TlPdPuSe3 [Cmcm] by HSE06 -> computed VBM–CBM gap 0.12 eV
TmAgSi [P-62m], holes by HSE06 -> thermopower at 900 K for a doping level of 1e+18 cm⁻³ -12 uV/K, thermopower at 900 K for a doping level of 1e+19 cm⁻³ -11 uV/K, thermopower at 900 K for a doping level of 1e+20 cm⁻³ -5 uV/K, thermopower at 900 K for a doping level of 1e+21 cm⁻³ 54 uV/K